DFT results

| Formula | Symmetry | Case | Theory | Remark | Result |
|---|---|---|---|---|---|
| monoclinic ordered Cs₁.₅K₀.₅AuAs | #6 | - | r²SCAN+rVV10 shifted to the HSE06 gap | - | refractive index at 589 nm (at 27° from a) 2.63; refractive index at 589 nm (at 46° from c) 3.56; refractive index at 589 nm (along b) 3.68 |
| orthorhombic BiLa₃O₄Se₃ | #38 | hole carriers | r²SCAN with spin–orbit coupling | - | Seebeck coefficient at 900 K (doping 1e+18 per cm³) 751 μV/K; Seebeck coefficient at 900 K (doping 1e+19 per cm³) 554 μV/K; Seebeck coefficient at 900 K (doping 1e+20 per cm³) 357 μV/K; Seebeck coefficient at 900 K (doping 1e+21 per cm³) 169 μV/K |
| orthorhombic Br₅CdK₂Na | #36 | - | r²SCAN+rVV10 | - | nearest neighbours (Cd–Br) 2.60 Å; nearest neighbours (Na–Br) 2.89 Å; nearest neighbours (K–Br) 3.15 Å |
| orthorhombic CaCuO₂ | #65 | +3% biaxial strain in (010), no Poisson relaxation | MACE-MPA-0 (machine-learned potential) | - | energy relative to the unstrained cell 18.27 meV/atom; mean in-plane stress, positive in tension 7.475 GPa |
| triclinic Mo₂Te₈VW | #1 | - | PBEsol+DMFT | - | largest lasting moment of a d shell in the paramagnet 0.584 μB; largest instantaneous moment of a d shell 1.970 μB |
| monoclinic ordered In₀.₆Al₀.₄P₀.₂Sb₀.₈ | #8 | gallium-on-indium substitution (Ga_In) (site 2 of 3), 1/9 substitution | LDA | doubtful: it includes the strain energy of another functional's geometry | substitution energy -0.14 eV |
| AuAg3 | Cmcm | - | HSE | - | calculated band gap 0.00 eV |
| Rb3ThCl7 | Cm | - | r²SCAN+rVV10 | - | distance to the next valence band 0.24 eV |
| Mg2GeO4 | Pnma | interstitial Mg | HSE | further charges may be stable | transition level above valence band (+2/0) 4.52 eV; transition level below conduction band (+2/0) 0.95 eV |
| rhombohedral Ni₂O₆SbZn | #146 | - | r²SCAN+U | - | elastic constant (C15) 1.6 GPa |
| SrMg2RhZn | P4/mmm | - | r²SCAN | - | mean interband ε2 from 800 to 2500 nm 7.7 |
| CaBi2O(BO3)2 | P63/m | - | r²SCAN+rVV10 | - | density 6.77 g/cm³; energy above competing phases 6 meV/atom; cohesive energy 5.63 eV/atom |